DFT results

Within PET-OMAD-S (machine-learned potential), Hf3Ta2N5 in C2/m is found to have an E_form of -1.6 eV atom⁻¹. Cs3AlTe3 in P21/c was studied in r2SCAN+rVV10, where its E_form equals -1.2 eV atom⁻¹. Within TPSS, Ag2B2S3Se in C2 is found to have an E_form of -0.2 eV atom⁻¹. Hf2TaZr3N6 in R32 was studied in DFT (PBEsol), where its E_form equals -1.8 eV atom⁻¹. Y2BiWO8 in Cmmm was studied in r2SCAN meta-GGA, where its E_form equals -2.6 eV atom⁻¹. NiAl2 in Immm was studied in HSE06 hybrid DFT (remark: doubtful: it includes the strain energy of another functional's geometry), where its E_form equals -0.4 eV atom⁻¹. TbMnSi in P4/nmm was studied in r2SCAN meta-GGA, where its E_form equals -0.7 eV atom⁻¹. SrCaPt3Zn in R3m was studied in PBEsol+SOC (remark: doubtful: it includes the strain energy of another functional's geometry), where its E_form equals -0.8 eV atom⁻¹. Y3Sc3IrSi2 in P-62m was studied in r2SCAN meta-GGA, where its E_form equals -0.8 eV atom⁻¹. Li6BiSb in Pmmn (2/2 superlattice) was studied in DFT (PBEsol), where its E_form equals -0.6 eV atom⁻¹. Within r2SCAN meta-GGA, CSi3 in Cm is found to have an E_form of 0.1 eV atom⁻¹. Mg2ZnCdTe4 in Pm was studied in DFT-LDA (remark: doubtful: it includes the strain energy of another functional's geometry), where its E_form equals -0.6 eV atom⁻¹. Au2HgGeS2Te2 in Fmm2 was studied in WC (remark: doubtful: it includes the strain energy of another functional's geometry), where its E_form equals 0.0 eV atom⁻¹. Within DFT (PBEsol), LaScCN2O2 in P3m1 is found to have an E_form of -2.1 eV atom⁻¹. Within r2SCAN+U, KCu4(PO4)3 in P-1 is found to have an E_form of -1.9 eV atom⁻¹. Cs2SiF6 in Fm-3m was studied in HSE06 hybrid DFT (remark: doubtful: it includes the strain energy of another functional's geometry), where its E_form equals -3.3 eV atom⁻¹. In the lab, it shows a formation enthalpy of -2801 kJ/mol (298 K).